Simulation summary

Calculations on monoclinic Hf₂Si₄Ti₃ (P2₁/c, No. 14) with r²SCAN yield an EFG Vzz (Hf) of -5.87 ×10²¹ V/m², a Hf-site field-gradient asymmetry parameter of 0.84, a magnitude of CQ(Hf) of 479 MHz and a highest pure quadrupole resonance frequency of hafnium of 94.8 MHz. With r2SCAN+rVV10, we obtain for monoclinic Cl₂Cu₂FrI (P2₁/m, No. 11) an EFG Vzz (Fr) of -5.53 ×10²¹ V/m², a Fr-site field-gradient asymmetry parameter of 0.89, an EFG Vzz (Cu) of 2.62 ×10²¹ V/m², a Cu-site field-gradient asymmetry parameter of 0.95, a magnitude of CQ(Cu) of 13.9 MHz and a highest pure quadrupole resonance frequency of copper of 7.96 MHz. With r2SCAN+U+rVV10, we obtain for KMn2InBr6 (C2/c) an EFG Vzz (K) of -0.71 ×10²¹ V/m², a K-site field-gradient asymmetry parameter of 0.41, a magnitude of CQ(K) of 1.04 MHz, a highest pure quadrupole resonance frequency of potassium of 0.535 MHz, an EFG Vzz (Mn) of 4.00 ×10²¹ V/m² and a Mn-site field-gradient asymmetry parameter of 0.65. With r²SCAN, we obtain for orthorhombic Ca₃Ge₃Rh (Cmcm, No. 63) an EFG Vzz (Rh) of -3.49 ×10²¹ V/m² and a Rh-site field-gradient asymmetry parameter of 0.90. Calculations on rhombohedral Li₄P₂Ra (R-3m, No. 166) with r²SCAN yield an EFG Vzz (Ra) of -23.1 ×10²¹ V/m², a Ra-site field-gradient asymmetry parameter of 0.00, an EFG Vzz (P) of 0.80 ×10²¹ V/m² and a P-site field-gradient asymmetry parameter of 0.00. With r2SCAN+rVV10, we obtain for monoclinic RaCm₂Si₂S₈ (Cc, No. 9) an EFG Vzz (Ra) of 13.7 ×10²¹ V/m² and a Ra-site field-gradient asymmetry parameter of 0.36. Calculations on SrAg3Ga3 (P21/m) with r²SCAN yield an EFG Vzz (Sr) of -1.23 ×10²¹ V/m², a Sr-site field-gradient asymmetry parameter of 0.94, a magnitude of CQ(Sr) of 9.05 MHz and a highest pure quadrupole resonance frequency of strontium of 1.39 MHz. Calculations on Li2Zr2Pt2GaAl (P-4m2) with r²SCAN yield an EFG Vzz (Li) of -0.005 ×10²¹ V/m², a Li-site field-gradient asymmetry parameter of 0.66, a magnitude of CQ(Li) of 0.0052 MHz, a highest pure quadrupole resonance frequency of lithium of 0.0028 MHz, an EFG Vzz (Ga) of 0.30 ×10²¹ V/m² and a Ga-site field-gradient asymmetry parameter of 0.00. With r²SCAN, we obtain for BaRhIrZn (R3m) an EFG Vzz (Ba) of -17.5 ×10²¹ V/m², a Ba-site field-gradient asymmetry parameter of 0.00, a magnitude of CQ(Ba) of 100 MHz, a highest pure quadrupole resonance frequency of barium of 50.0 MHz and a Rh-site field-gradient asymmetry parameter of 0.00. Calculations on monoclinic AgGa₂In (P2₁/m, No. 11) with r²SCAN yield an EFG Vzz (Ga) of -3.30 ×10²¹ V/m², a Ga-site field-gradient asymmetry parameter of 0.22, a magnitude of CQ(Ga) of 13.7 MHz and a highest pure quadrupole resonance frequency of gallium of 6.88 MHz. Calculations on monoclinic C₁₈H₁₅IO (P2₁, No. 4) with r2SCAN+rVV10 yield an EFG Vzz (O) of -18.9 ×10²¹ V/m², an O-site field-gradient asymmetry parameter of 0.92, a magnitude of CQ(O) of 11.7 MHz, a highest pure quadrupole resonance frequency of oxygen of 3.13 MHz, an EFG Vzz (I) of 107 ×10²¹ V/m² and an I-site field-gradient asymmetry parameter of 0.04. With r²SCAN, we obtain for orthorhombic AlMgSc₃ (Cmcm, No. 63) an EFG Vzz (Mg) of -0.26 ×10²¹ V/m², a Mg-site field-gradient asymmetry parameter of 0.02, a magnitude of CQ(Mg) of 1.26 MHz, a highest pure quadrupole resonance frequency of magnesium of 0.377 MHz, an EFG Vzz (Al) of 0.18 ×10²¹ V/m² and an Al-site field-gradient asymmetry parameter of 0.24. With r²SCAN, we obtain for tetragonal CeLiOSe (P4/nmm, No. 129) an EFG Vzz (Li) of -0.029 ×10²¹ V/m², a Li-site field-gradient asymmetry parameter of 0.12, a magnitude of CQ(Li) of 0.028 MHz, a highest pure quadrupole resonance frequency of lithium of 0.014 MHz, an EFG Vzz (O) of -0.51 ×10²¹ V/m² and an O-site field-gradient asymmetry parameter of 0.86. Calculations on trigonal CInNTi₃ (P-3m1, No. 164) with r²SCAN yield an EFG Vzz (N) of 0.09 ×10²¹ V/m², a N-site field-gradient asymmetry parameter of 0.00, a magnitude of CQ(N) of 0.045 MHz and a highest pure quadrupole resonance frequency of nitrogen of 0.034 MHz. With r²SCAN, we obtain for orthorhombic AlLaNiZn₂ (Imm2, No. 44) an EFG Vzz (La) of 8.22 ×10²¹ V/m², a La-site field-gradient asymmetry parameter of 0.13, a magnitude of CQ(La) of 40.9 MHz, a highest pure quadrupole resonance frequency of lanthanum of 8.75 MHz, an EFG Vzz (Ni) of 1.86 ×10²¹ V/m² and a Ni-site field-gradient asymmetry parameter of 0.13. With r2SCAN+rVV10, we obtain for Rb2CdCl3F (Immm) an EFG Vzz (F) of 9.68 ×10²¹ V/m² and a F-site field-gradient asymmetry parameter of 0.07. Calculations on VCrGa (C2/m) with r²SCAN yield an EFG Vzz (V) of -0.81 ×10²¹ V/m², a V-site field-gradient asymmetry parameter of 0.03, a magnitude of CQ(V) of 1.02 MHz, a highest pure quadrupole resonance frequency of vanadium of 0.219 MHz, an EFG Vzz (Cr) of 1.13 ×10²¹ V/m² and a Cr-site field-gradient asymmetry parameter of 0.87. With r2SCAN+rVV10, we obtain for triclinic C₁₈H₂₀N₂Se₂ (P-1, No. 2) an EFG Vzz (N) of -8.72 ×10²¹ V/m², a N-site field-gradient asymmetry parameter of 0.21, a magnitude of CQ(N) of 4.31 MHz, a highest pure quadrupole resonance frequency of nitrogen of 3.46 MHz, an EFG Vzz (Se) of -51.0 ×10²¹ V/m² and a Se-site field-gradient asymmetry parameter of 0.65. With r2SCAN+U, we obtain for YbCrTeO6 (P-31c) an EFG Vzz (Cr) of 0.76 ×10²¹ V/m², a Cr-site field-gradient asymmetry parameter of 0.06, a magnitude of CQ(Cr) of 2.77 MHz, a highest pure quadrupole resonance frequency of chromium of 1.39 MHz, an EFG Vzz (Te) of 3.23 ×10²¹ V/m² and a Te-site field-gradient asymmetry parameter of 0.26. With r2SCAN+U, we obtain for cubic CrCs₂F₆ (Fm-3m, No. 225) an EFG Vzz (Cs) of 0.82 ×10²¹ V/m², a Cs-site field-gradient asymmetry parameter of 0.00, a magnitude of CQ(Cs) of 0.068 MHz, a highest pure quadrupole resonance frequency of cesium of 0.015 MHz, an EFG Vzz (Cr) of 10.9 ×10²¹ V/m² and a Cr-site field-gradient asymmetry parameter of 0.00. With r²SCAN, we obtain for monoclinic Cs₂F₈Mg₃ (C2/m, No. 12) an EFG Vzz (Cs) of -18.6 ×10²¹ V/m², a Cs-site field-gradient asymmetry parameter of 0.29, a magnitude of CQ(Cs) of 1.54 MHz and a highest pure quadrupole resonance frequency of cesium of 0.327 MHz. With r²SCAN, we obtain for hexagonal Mg₇RuY₃ (P6₃/mmc, No. 194) an EFG Vzz (Y) of -3.01 ×10²¹ V/m², an Y-site field-gradient asymmetry parameter of 0.60, an EFG Vzz (Ru) of -13.1 ×10²¹ V/m², a Ru-site field-gradient asymmetry parameter of 0.00, a magnitude of CQ(Ru) of 146 MHz and a highest pure quadrupole resonance frequency of ruthenium of 43.8 MHz. Calculations on monoclinic CNb₄S₅ (C2/m, No. 12) with r²SCAN yield an EFG Vzz (C) of -0.85 ×10²¹ V/m² and a C-site field-gradient asymmetry parameter of 0.75. With r2SCAN+rVV10, we obtain for monoclinic CsCuPbS₂ (P2/c, No. 13) an EFG Vzz (Cs) of 4.64 ×10²¹ V/m², a Cs-site field-gradient asymmetry parameter of 0.87, a magnitude of CQ(Cs) of 0.385 MHz, a highest pure quadrupole resonance frequency of cesium of 0.076 MHz, an EFG Vzz (Pb) of 30.8 ×10²¹ V/m² and a Pb-site field-gradient asymmetry parameter of 0.07.